Computed values

At the r2SCAN level, the 57Fe Mössbauer spectrum of FeAsP in P2/m shows an average isomer shift relative to α-Fe of 0.16 mm/s.